Simulation summary

| Formula | Symmetry | Case | Theory | Remark | Minimum optical phonon frequency ω<sub>min</sub> at the Γ point (imaginary modes negative) [cm⁻¹] |
|---|---|---|---|---|---|
| Ca<sub>2</sub>AlTaO<sub>6</sub> | #225 | - | SevenNet-l3i5 (machine-learned potential) | - | -184.7 |
| In<sub>4</sub>BSb<sub>5</sub> | #44 | ε<sub>biax</sub> = +0.5% in the (001) plane | r²SCAN | - | 36.45 |
| ordered In<sub>0.25</sub>Al<sub>0.75</sub>Sb | #25 | - | PBEsol+D3(BJ) | - | 42.36 |
| CuFeI<sub>4</sub> | #82 | - | MACE-MPA-0 (machine-learned potential) | not the ground state | 29.97 |